Computed values

Task: estimate the r2SCAN result for Sr4Pd5P5 [Cmcm].
Answer: ΔE_hull 0.0 meV atom⁻¹, cohesive energy 4.25 eV atom⁻¹, density of states at the Fermi level 0.35 per eV per atom, band value of the electronic specific heat coefficient 11.3 mJ/(mol K²) and density 6.07 g/cm³

Task: estimate the r2SCAN result for EuMg₂Cu₉ [No. 194].
Answer: ΔE_hull 0.0 meV atom⁻¹, cohesive energy 3.51 eV atom⁻¹, density of states at the Fermi level 0.43 per eV per atom, band value of the electronic specific heat coefficient 12.1 mJ/(mol K²) and density 7.36 g/cm³

Q: What does r2SCAN+rVV10 give for ordered Hf₀.₇₅Ti₀.₂₅Bi [No. 59]?
A: The ΔE_hull is 48 meV atom⁻¹, the cohesive energy is 4.63 eV atom⁻¹, the density of states at the Fermi level is 0.62 per eV per atom, the band value of the electronic specific heat coefficient is 2.90 mJ/(mol K²), the density is 11.34 g/cm³ and the formation enthalpy with spin-orbit coupling is -0.232 eV atom⁻¹.

Task: estimate the r2SCAN result for La₂CoRu₃Ga₄ [No. 115].
Answer: ΔE_hull 70 meV atom⁻¹, cohesive energy 4.73 eV atom⁻¹, density of states at the Fermi level 0.49 per eV per atom, band value of the electronic specific heat coefficient 11.5 mJ/(mol K²) and density 8.23 g/cm³

Task: estimate the r2SCAN result for CaPdAu2 [R-3m].
Answer: ΔE_hull 27 meV atom⁻¹, cohesive energy 3.89 eV atom⁻¹, density of states at the Fermi level 0.29 per eV per atom, band value of the electronic specific heat coefficient 2.76 mJ/(mol K²), density 11.25 g/cm³ and formation enthalpy with spin-orbit coupling -0.647 eV atom⁻¹

Q: What does r2SCAN+rVV10 give for NbW2MoS8 [Pmm2]?
A: The ΔE_hull is 10 meV atom⁻¹, the cohesive energy is 5.52 eV atom⁻¹, the density of states at the Fermi level is 0.21 per eV per atom, the band value of the electronic specific heat coefficient is 6.0 mJ/(mol K²), the density is 6.12 g/cm³ and the formation enthalpy with spin-orbit coupling is -0.991 eV atom⁻¹.

Q: What does r2SCAN give for YMgAu₄Ga₂ [No. 166]?
A: The ΔE_hull is 55 meV atom⁻¹, the cohesive energy is 3.70 eV atom⁻¹, the density of states at the Fermi level is 0.33 per eV per atom, the band value of the electronic specific heat coefficient is 6.32 mJ/(mol K²), the density is 11.58 g/cm³ and the formation enthalpy with spin-orbit coupling is -0.555 eV atom⁻¹.

Task: estimate the r2SCAN result for CoNiPdPt [No. 119].
Answer: ΔE_hull 25 meV atom⁻¹, cohesive energy 4.86 eV atom⁻¹, density of states at the Fermi level 0.74 per eV per atom, band value of the electronic specific heat coefficient 7.00 mJ/(mol K²), density 13.16 g/cm³ and formation enthalpy with spin-orbit coupling -0.064 eV atom⁻¹

Task: estimate the r2SCAN result for Sr₄Zn₆F₁₉ [No. 197].
Answer: ΔE_hull 84 meV atom⁻¹, cohesive energy 4.27 eV atom⁻¹, density of states at the Fermi level 0.07 per eV per atom, band value of the electronic specific heat coefficient 4.6 mJ/(mol K²) and density 4.85 g/cm³

Task: estimate the r2SCAN result for Ba₂LaCu₄O₈ [No. 65].
Answer: ΔE_hull 0.0 meV atom⁻¹, cohesive energy 4.96 eV atom⁻¹, density of states at the Fermi level 0.14 per eV per atom, band value of the electronic specific heat coefficient 5.0 mJ/(mol K²) and density 6.32 g/cm³

Q: What does r2SCAN give for Y12Ni6Bi [Im-3]?
A: The ΔE_hull is 0.0 meV atom⁻¹, the cohesive energy is 4.58 eV atom⁻¹, the density of states at the Fermi level is 0.87 per eV per atom, the band value of the electronic specific heat coefficient is 38.8 mJ/(mol K²), the density is 5.79 g/cm³ and the formation enthalpy with spin-orbit coupling is -0.380 eV atom⁻¹.

Q: What does r2SCAN give for Sc5RhCu4 [P4/mmm]?
A: The ΔE_hull is 5 meV atom⁻¹, the cohesive energy is 4.54 eV atom⁻¹, the density of states at the Fermi level is 0.61 per eV per atom, the band value of the electronic specific heat coefficient is 14.5 mJ/(mol K²) and the density is 5.72 g/cm³.

Q: What does r2SCAN+rVV10 give for Sr2InBiN [P4/mmm]?
A: The ΔE_hull is 91 meV atom⁻¹, the cohesive energy is 3.53 eV atom⁻¹, the density of states at the Fermi level is 0.15 per eV per atom, the band value of the electronic specific heat coefficient is 1.70 mJ/(mol K²), the density is 6.59 g/cm³ and the formation enthalpy with spin-orbit coupling is -0.750 eV atom⁻¹.

Q: What does r2SCAN give for FePd3 [R-3m]?
A: The ΔE_hull is 64 meV atom⁻¹, the cohesive energy is 4.34 eV atom⁻¹, the density of states at the Fermi level is 0.70 per eV per atom, the band value of the electronic specific heat coefficient is 6.64 mJ/(mol K²) and the density is 10.82 g/cm³.
In experiments on FePd3 (Pm-3m), the Sommerfeld coefficient is 32.68 mJ/(mol K²) (atomically ordered alloy).

Task: estimate the r2SCAN result for RhCu₂ [No. 8].
Answer: ΔE_hull 46 meV atom⁻¹, cohesive energy 4.36 eV atom⁻¹, density of states at the Fermi level 0.53 per eV per atom, band value of the electronic specific heat coefficient 3.72 mJ/(mol K²) and density 10.24 g/cm³

Task: estimate the r2SCAN result for LaYIrGa [No. 38].
Answer: ΔE_hull 76 meV atom⁻¹, cohesive energy 5.25 eV atom⁻¹, density of states at the Fermi level 0.75 per eV per atom, band value of the electronic specific heat coefficient 7.08 mJ/(mol K²), density 8.39 g/cm³ and formation enthalpy with spin-orbit coupling -0.735 eV atom⁻¹